r²SCAN run on wurtzite cadmium telluride finished: hole Fröhlich polaron binding energy = 16 meV, electron Fröhlich polaron binding energy = 6 meV
r2SCAN + SOC run on Ge4SeS3 in Pm, monoclinic finished: r²SCAN bandgap including SOC = 0.80 eV
r2SCAN+rVV10 run on KI2 in I4/mmm finished: E_hull = 38 meV atom⁻¹, cohesive energy per atom = 2.38 eV per atom, density = 3.71 g cm⁻³, DFT+SOC formation energy = -1.092 eV per atom
r2SCAN + SOC run on AgAsO3 in C2/m, monoclinic, p-type conduction (remark: The undoped crystal's own electrons and holes change the coefficient by 10 μV/K or more up to 10¹⁹ per cm³ at 900 K, and the second set's often at heavier doping and lower temperature too. Those values, of which some even have their sign reversed, hang on the gap, and on giving electrons and holes the same relaxation time. r2SCAN usually makes a gap too narrow. HSE06 gives these bands a gap of 1.97 eV) finished: thermopower S with 1e+18 carriers/cm³ at room temperature = 630 μV K⁻¹, thermopower S with 1e+19 carriers/cm³ at room temperature = 432 μV K⁻¹, thermopower S with 1e+20 carriers/cm³ at room temperature = 237 μV K⁻¹, thermopower S with 1e+21 carriers/cm³ at room temperature = 71 μV K⁻¹
r²SCAN run on CsY2TlSe4 in P-6m2, -0.5% uniaxial strain along [0001] finished: lowest Γ-point phonon frequency excluding acoustic modes (imaginary reported as negative) = 36.16 1/cm, average high-frequency dielectric constant = 5.937, n_avg (long-wavelength limit, mean over directions) = 2.437, birefringence (n_e − n_o) = -0.079
r²SCAN run on Mn2Au8Ga in C2/m, monoclinic finished: Mn 3d partial density of states at the Fermi level per eV per Mn atom = 0.28, Au 5d partial density of states at the Fermi level per eV per Au atom = 0.070, Ga 4s partial density of states at the Fermi level per eV per Ga atom = 0.11, Ga 4p partial density of states at the Fermi level per eV per Ga atom = 0.41
DD-PBE0 run on GaNbO4 (gallium niobate) in C2/m, monoclinic, +0.75% biaxial strain in the (001) plane finished: calculated energy gap = 5.73 eV
r²SCAN run on In3O4F in Cc, monoclinic finished: average In Bader charge = 1.99 e, average O Bader charge = -1.29 e, average F Bader charge = -0.79 e
r²SCAN run on CaSi contact to SiGe(001) finished: interfacial energy γ = 0.46 J m⁻²
r²SCAN run on MnNi2Pt9 in P4/mmm, tetragonal finished: atomization energy per atom with SOC = 5.10 eV per atom
r²SCAN run on V2CP MAX phase in P63/mmc finished: nearest-neighbour V–C distance = 2.07 Å, nearest-neighbour V–P distance = 2.41 Å
r²SCAN run on Hf3W2Tc4Zn in P4mm finished: bulk modulus B_0 = 214 GPa
r2SCAN+rVV10 run on Ti3InN(110)/ZnSnP2(110) interface (remark: this method failed a lab check: work of separation) finished: separation work = 3.32 J m⁻²
r2SCAN+rVV10 run on CsNaZrS3 in Cmcm, orthorhombic finished: E_hull = 37 meV atom⁻¹, cohesive energy per atom = 4.57 eV per atom, density = 3.34 g cm⁻³
r2SCAN+rVV10 run on Sb2N5F11 in C2/c, monoclinic finished: calculated smallest direct gap = 4.57 eV
PBEsol+DMFT run on Fe4Ag3Pt2 in Imm2, orthorhombic finished: largest screened d-shell local moment in the paramagnetic phase = 2.540 μ_B, maximum instantaneous local moment of a d shell = 2.764 μ_B
r2SCAN+rVV10 run on Au(001) on top of TiO2(101) (anatase type) finished: interfacial separation = 2.38 Å
HISS+SOC run on Lu2SSeH2 in P-3m1, trigonal finished: calculated energy gap = 3.18 eV
r²SCAN run on Mg4MoRh5 in P4/mmm, tetragonal finished: nearest-neighbour Mg–Rh distance = 2.63 Å, nearest-neighbour Mo–Rh distance = 2.69 Å
r2SCAN+rVV10 run on GaSiSe in R-3m, rhombohedral finished: max. phonon frequency = 515 1/cm, mean vibrational frequency = 221 1/cm, Debye temperature from the mean phonon frequency = 425 K, largest phonon band gap = 80 1/cm, zero-point energy = 41.2 meV atom⁻¹, c_V(298 K) = 0.376 J/g·K
r2SCAN with HSE06 band edges run on Sc6MoO12 in R-3, interstitial H, in the growth that favours it most (remark: further charges may be stable) finished: formation energy (charge +1, Fermi level at VBM) = -2.10 eV
r²SCAN run on Mo3Ni2N in P4132 finished: average Bader volume per Mo atom = 13.2 Å^3, average Bader volume per Ni atom = 12.3 Å^3, average Bader volume per N atom = 8.2 Å^3
DFT-LDA run on CdAlSbSe in R3m, rhombohedral finished: average electron effective mass = 0.07 mₑ
r2SCAN+rVV10 run on BaAu5 in P6/mmm, hexagonal finished: magnetization M = 0.00 μ_B/atom